DFT results

rVV10 gives SbS2 (C2/m, No. 12) (-1% biaxial strain in the (001) plane) a lowest optical phonon at the zone centre (negative if imaginary) of 45.99 cm⁻¹.